Simulation summary

| Compound | Space group | Functional | E above hull [meV/atom] | Volumetric mass density [g cm⁻³] |
|---|---|---|---|---|
| K6NpO6 | R-3 | r²SCAN+U | 0.0 | 3.86 |